Computed values

compound & space group & functional & remark & result \\
\hline
Ra$_2$Cu$_3$O$_5$ & No. 65 & r2SCAN+U & - & magnetic moment 0.00 μB per formula unit \\
VMoO$_5$ & No. 8 & r2SCAN+U & the magnetic order is undecided & net moment 1.00 μB/formula unit \\
LaO$_2$H & No. 140 & r2SCAN+rVV10 & - & magnetic moment 0.00 μB/formula unit \\
Fe$_2$Pt$_2$Ni$_3$ & No. 65 & PBEsol & another spin order may be lower & magnetic moment 8.03 μB per formula unit \\